First-principles data

r2SCAN+rVV10 predicts that Sr4GeS5 (space group P2_1/m) has a smallest splitting between the lowest and next conduction bands near the conduction band minimum of 0.98 eV, a smallest separation ΔE_min to the next band for near-edge hole states of 0.97 eV, a magnitude of the exchange splitting of the conduction band edge of 0.00 eV, an absolute VBM offset between spin channels of 0.00 eV and a larger of the average electron and hole effective masses of 0.56 m₀.